DFT results

Al3AsBi4In2 (R3m, #160), fixed In2Al3AsSb4 cell | PBEsol | lowest zone-center optical phonon frequency (negative if imaginary) 14.18 cm⁻¹
Br2Li4O (I4/mmm, #139), ε = +2.25% along [110], all other strain components zero | PBEsol | lowest zone-center optical phonon frequency (negative if imaginary) 80.46 cm⁻¹
Ag3Pd (Pm-3m, #221), fixed Ag3Cu cell | rev-vdW-DF2 | lowest zone-center optical phonon frequency (negative if imaginary) 130.7 cm⁻¹
C6Si5Sn (P3m1, #156) | r2SCAN+D3(BJ) | lowest zone-center optical phonon frequency (negative if imaginary) 96.76 cm⁻¹ | orientationally averaged electronic relative permittivity εr,∞ 7.008 | direction-averaged n(0) 2.647 | optical anisotropy Δn (ne − no) 0.076
InIr2Y2 (Immm, #71) | HSE06 | lowest zone-center optical phonon frequency (negative if imaginary) 81.88 cm⁻¹
YCuOSe (P4/nmm), at 5 GPa | HSE06 | lowest zone-center optical phonon frequency (negative if imaginary) 71.80 cm⁻¹
Hg4SSeTe3Zn (Cm, #8) | Stillinger-Weber (force field) | lowest zone-center optical phonon frequency (negative if imaginary) 34.97 cm⁻¹
ZnSnBi2 (I-42d), -0.75% uniaxial strain along [001] | r2SCAN | lowest zone-center optical phonon frequency (negative if imaginary) 30.09 cm⁻¹
In2S3Sb2Se3 (R3m, #160), (0001)-plane biaxial strain: +1% | PET-OMat-S+D3(BJ) (machine-learned potential) | lowest zone-center optical phonon frequency (negative if imaginary) 22.76 cm⁻¹
KO4Rb2Tc (I-4, #82) | MACE-MPA-0 (machine-learned potential) | lowest zone-center optical phonon frequency (negative if imaginary) 50.49 cm⁻¹
CCoMgNi2 (P4/mmm, #123) | PBEsol | lowest zone-center optical phonon frequency (negative if imaginary) 135.1 cm⁻¹ | phonon-limited in-plane resistivity ρab at 300 K 76.42 μΩ cm | c-axis resistivity due to electron-phonon scattering at 300 K 59.30 μΩ cm | electron-phonon coupling strength λ 1.192 | mean free path le of conduction electrons at 300 K 3.558 nm
Ag2HgSSiTe3 (Cm, #8) | r2SCAN | lowest zone-center optical phonon frequency (negative if imaginary) 22.78 cm⁻¹
BiSBr (P21/m) | MACE-MPA-0+D3(BJ) (machine-learned potential) | lowest zone-center optical phonon frequency (negative if imaginary) 39.95 cm⁻¹
B6Ti2Zr (R-3m, #166), fixed Ti2GaB6 cell | PET-OMat-S (machine-learned potential) | lowest zone-center optical phonon frequency (negative if imaginary) 290.9 cm⁻¹
Ti3PtZn2 (P4mm) | PET-OMat-S (machine-learned potential) | lowest zone-center optical phonon frequency (negative if imaginary) 95.20 cm⁻¹
MnRh2Ti (Fm-3m, #225) | SevenNet-0 (machine-learned potential) | lowest zone-center optical phonon frequency (negative if imaginary) 74.48 cm⁻¹
MgGeP2 (P-4m2), -1.5% uniaxial strain along [100] | PBEsol | lowest zone-center optical phonon frequency (negative if imaginary) 86.28 cm⁻¹
CdMg4S2Se3 (Imm2, #44) | r2SCAN | lowest zone-center optical phonon frequency (negative if imaginary) 43.90 cm⁻¹
Ca2NbO6Sc (R-3, #148) | HSE06 | lowest zone-center optical phonon frequency (negative if imaginary) -95.93 cm⁻¹
ScGaN2 (P2/m), +2.4% biaxial strain in the (100) plane, other dimensions held | r2SCAN | lowest zone-center optical phonon frequency (negative if imaginary) -123.9 cm⁻¹
CdInSbSe (R3m, #160) | PBEsol | lowest zone-center optical phonon frequency (negative if imaginary) 31.99 cm⁻¹
TeTi5 (C2/m, #12), fixed Zr5Te cell | PBEsol | lowest zone-center optical phonon frequency (negative if imaginary) 54.28 cm⁻¹
Pt2VW (Cmmm, #65) | PBEsol | lowest zone-center optical phonon frequency (negative if imaginary) 82.71 cm⁻¹ | electron-phonon coupling strength λ 0.501 | mean free path le of conduction electrons at 300 K 5.373 nm
GaIn3SSe3 (Cm, #8), +0.5% [001] uniaxial strain | rVV10 | lowest zone-center optical phonon frequency (negative if imaginary) 41.32 cm⁻¹